Within DFT-r2SCAN, Ti3Au3Zn3Al2Ga in P-1 is found to have a volume of the unit cell of 374.5 Å³ and a number of atoms in the cell of 24.